First-principles data

BeAg2SnTe4 in I-42m / r2SCAN / min. optical phonon freq. at Γ (imag. as negative): 37.89 cm⁻¹ / mean phonon thermal conductivity κ_ph at a temperature of 300 K: 2.036 W/m·K / lattice thermal conductivity perpendicular to the c axis at 300 K: 2.239 W/m·K / average κ_L at 300 K (isotopically pure): 2.050 W/m·K
Zr9TiIn2 in P4/mmm / r2SCAN / E_form: -0.2 eV/atom
LuOsB2 in Pnma / r2SCAN / mean interband ε″ (800–2500 nm): 24
I-42d SiO2(101) on R-3m RbNdS2(0001) / r²SCAN+rVV10 / d_min (film–substrate): 2.76 Å
film of Ta (110) [Im-3m] on Zr3Al3C5 (0001) [P63/mmc] / r²SCAN+rVV10 / work of separation W_sep: 3.29 J/m² / d_min (film–substrate): 2.69 Å / work function of the film minus that of the substrate: 2.05 eV
Ti6Sn2ON in C2/m / r2SCAN / plasma frequency ω_p: 2.61 eV / root-mean-square Fermi velocity: 2.40 ×10⁵ m/s / electrical resistivity times electron MFP: 19.1 ×10⁻¹⁶ Ω m² / ħω_p,min: 2.27 eV / highest plasma frequency ω_p in any direction: 2.87 eV / figure of merit ρλ along the optimal transport axis: 16.7 ×10⁻¹⁶ Ω m²
Cu2GaBS4 in I-4 / r2SCAN / elastic stiffness constant C11: 145 GPa / elastic stiffness constant C12: 75.5 GPa / elastic stiffness constant C13: 81.6 GPa / elastic stiffness constant C33: 148 GPa / elastic stiffness constant C44: 65.7 GPa / elastic stiffness constant C66: 66.9 GPa
Na2HPO4 in P21/c / GW (G0W0 from r²SCAN) / theoretical minimum direct energy gap: 8.81 eV / QP renormalization factor Z_VBM: 0.82 / CBM quasiparticle weight Z: 0.88
Ca3CuAl3Sn2 in P-62m / r2SCAN / K_0: 57 GPa
Ca6Pd2Si in P-62m / r2SCAN / plasma frequency ω_p: 2.72 eV / root-mean-square Fermi velocity: 3.58 ×10⁵ m/s / electrical resistivity times electron MFP: 26.0 ×10⁻¹⁶ Ω m² / ħω_p,min: 2.42 eV / highest plasma frequency ω_p in any direction: 3.23 eV / figure of merit ρλ along the optimal transport axis: 20.1 ×10⁻¹⁶ Ω m²
Sr5CaO6 in C2/m / r2SCAN / min. optical phonon freq. at Γ (imag. as negative): 112.7 cm⁻¹
La2Ti2O7 in Cmc21 / r2SCAN / per-atom electron population of the occupied O(2p) states: 4.8 / mean energy of the filled oxygen 2p states measured from the valence band edge: -1.92 eV
AlGaSb (56.25% Al)/AlGaSb (6.25% Al) interface, strained to AlP0.0625Sb0.9375 (001) / HSE06 + spin-orbit coupling / conduction band discontinuity ΔE_c (positive if higher in the second layer): -0.389 eV / valence band discontinuity ΔE_v (positive if higher in the first layer): -0.225 eV / theoretical band gap of the first layer: 1.235 eV / theoretical band gap of the second layer: 0.621 eV
BaAl2(P2O7)2 in P-1, Ba vacancy (V_Ba) / r²SCAN with HSE06 band edges / transition level ε(-1/-2) measured from the VBM: 2.33 eV / transition level ε(-1/-2) measured down from the CBM: 5.15 eV
PbTiO3 in R3c / PBEsol / highest Γ-point phonon frequency of the simulation cell: 795.5 cm⁻¹
LiSi2N3 in Cmc21, Li vacancy (V_Li) / r²SCAN with HSE06 band edges (remark: further charges may be stable) / zero-phonon line energy E_ZPL for capture of an electron by the defect with charge 0: 5.19 eV / reorganisation energy λ for electron capture by a centre of charge 0: 0.89 eV / average phonon energy for electron capture in charge state 0: 92 meV / lower-bound estimate of the Huang–Rhys parameter S for electron trapping in charge state 0: 9.7 / classical CC-diagram barrier to nonradiative electron trapping by a defect of charge 0: 5.17 eV / peak emission energy E_em for electron capture at charge 0 (if radiative): 4.29 eV